Simulation summary

Formula; Symmetry; Method; Result
Ti3Al; P63/mmc; r2SCAN; "product λ⟨ω²⟩ of EPC constant and mean square phonon frequency in r2SCAN, with any SOC correction 144 meV²; Allen-Dynes logarithmic average frequency ω_ln (r2SCAN, any SOC correction included) 22.8 meV"
Zr₂B₃; Cmcm; r2SCAN; "product λ⟨ω²⟩ of EPC constant and mean square phonon frequency in r2SCAN, with any SOC correction 572 meV²; ω_log 31.6 meV"